Crystal, Space group, Functional, Result
wurtzite-kesterite ZnCu2SiS4, -, r²SCAN, unit cell volume 287.0 Å³; number of formula units Z 2
Co6MoNb, P-6m2, SevenNet-l3i5 (machine-learned potential), cell volume V 94.71 Å³; number of atoms in the cell 8
ordered Zr0.75Ti0.25S2, R-3m, r2SCAN+D3(BJ), "unit cell volume (hexagonal axes, 36 atoms) 805.0 Å³"
SnTiBa2O6, P4/mmm, LDA, unit-cell volume (Z = 1) 130.4 Å³
Sr2LiAsSe, P63/mmc, r2SCAN+rVV10, volume of the conventional unit cell 262.6 Å³; number of atoms in the cell 10
YLaB12, Fm-3m, r²SCAN, volume of the conventional unit cell 560.6 Å³; number of formula units Z 4
Mo5Ti, Cmmm, HSE03, unit-cell volume 184.8 Å³; number of formula units Z 2; volume per atom 15.40 Å³
MnO, I-4m2, LDA, unit cell volume (Z = 2) 45.18 Å³
B3 MgS, -, r²SCAN, conventional cell volume 181.7 Å³; number of formula units Z 4; volume per atom 22.71 Å³
Ge3B7As3N7, P-3, r²SCAN, unit cell volume (80 atoms) 1159 Å³
SnPb3F12, P4/mmm, PET-MAD-S 1.6 (machine-learned potential), volume of the unit cell (16 atoms) 359.2 Å³
MgGeN2, R3m, SCAN, conventional cell volume (hexagonal axes) 143.7 Å³; number of formula units Z 3; volume per atom 11.98 Å³
IrRuMo2O8, P2/m, PBEsol, volume of the conventional unit cell (12 atoms) 129.2 Å³; volume per atom 10.77 Å³
Cu3AsSe3S, Cm, r²SCAN, unit cell volume (16 atoms) 328.2 Å³
PbMg2N, P63/mmc, r²SCAN, conventional cell volume (8 atoms) 140.7 Å³
CrAuS2, R-3m, r²SCAN, volume of the unit cell (hexagonal axes) 231.4 Å³; number of formula units Z 3; volume per atom 19.28 Å³